Computed values

formula, space group, system, method, d_max from Cd to its first coordination shell [Å], mean lateral strain ε_lat [%]
ordered Cd0.5Zn0.5Te, No. 33, uniaxial [001] strain of -3.6%, DFT (r2SCAN), 2.833, 0.976